crystal, space group, functional, net magnetic moment [μB per formula unit]
tetragonal N21 Y17 Zr2, P4mm, r2SCAN, 0.00